Simulation summary

Ti5Cu6Al (Immm) by DFT-PBEsol -> unit cell volume 330.3 Å³, number of atoms in the cell 24
GaAlP2 (P-4m2) by DFT (LDA) -> unit cell volume 80.37 Å³, number of formula units Z 1
NiFe3 (R-3m, #166) by MEAM (force field) -> unit cell volume (hexagonal axes, 12 atoms) 139.6 Å³
TaIrGe (P-42m) by DFT-HSE06 -> unit cell volume (Z = 4) 217.8 Å³
Sc2PdAu3 (P4mm) by DFT-HSE06 -> unit cell volume (Z = 1) 108.1 Å³
rhombohedral WS2 by rev-vdW-DF2 -> unit cell volume (hexagonal axes, Z = 3) 162.7 Å³, volume per atom 18.07 Å³
MgIn2S2Se2 (C2) by DFT-PBEsol -> unit cell volume (Z = 2) 368.4 Å³
RbTmO2 (R-3m, #166) by DFT-r2SCAN -> unit cell volume (hexagonal axes, 12 atoms) 196.2 Å³
Ba2Ti2SnO8 (C2/m) by DFT-r2SCAN -> unit cell volume 393.2 Å³, number of atoms in the cell 26, volume per atom 15.12 Å³
ordered Mg0.25Cd0.75Se (C2/m, #12) by DFT-r2SCAN -> unit cell volume (16 atoms) 359.0 Å³, volume per atom 22.44 Å³
Ba2LuGaSe5 (Cmc21, #36) by DFT-HSE06 -> unit cell volume 1058 Å³, number of formula units Z 4
Ga5Al2PAs6 (R3m, #160) by GFN1-xTB (tight binding) -> unit cell volume (hexagonal axes) 969.7 Å³, number of atoms in the cell 42